Simulation summary

1. Rh on Rh(100), at 520 K and 0.03 ML/s: VASP (PBE) E_diff (terrace) 0.800 eV, activation energy for step descent 1.03 eV, log₁₀ of the surface density of islands in 1/cm² 12.38, bare seed fraction at 1 ML 31.0 %, atoms exchanged into the seed 0.0 %
2. palladium deposited at 0.003 monolayers per second on the (100) face of palladium at 370 K: VASP (PBE) E_diff (terrace) 0.737 eV, activation energy for step descent 0.901 eV, log₁₀ of the surface density of islands in 1/cm² 12.50, bare seed fraction at 1 ML 31.8 %, atoms exchanged into the seed 0.0 %